DFT results

Compound & Space group & Functional & Result \\
\hline
wurtzite CdS & P63mc & DFT (LDA) & unit-cell volume (Z = 2) 96.38 Å³ \\
Lu2AsTe & P-3m1 & DFT-r2SCAN & unit-cell volume 403.9 Å³; number of formula units Z 4; volume per atom 25.24 Å³ \\
Ni$_{2}$Zn$_{2}$Ge & #164 & DFT-PBEsol & unit-cell volume (Z = 1) 66.59 Å³ \\
Na3Mn2ZrTe6 & C2/m & r2SCAN+rVV10 & unit-cell volume (24 atoms) 664.8 Å³ \\